Calculated properties

* Co4NiPtGa6 (I4/mmm): r2SCAN unit cell volume (Z = 2) 292.3 Å³, volume per atom 12.18 Å³
* W2Mo2SeS7 (P1): r2SCAN+rVV10 cell volume 221.3 Å³, number of formula units Z 1
* PdPt3P2Te6 (C2/m): r2SCAN+D3(BJ)-ATM unit cell volume (Z = 2) 552.1 Å³, volume per atom 23.01 Å³
* YPoSe (Immm): r2SCAN+rVV10 volume of the unit cell (Z = 4) 349.9 Å³, volume per atom 29.16 Å³